r²SCAN gives Y₂CoPdAl₄ (Amm2, orthorhombic) an interband ε2 (3 eV) of 11 and an interband ε2 (5 eV) of 7.8.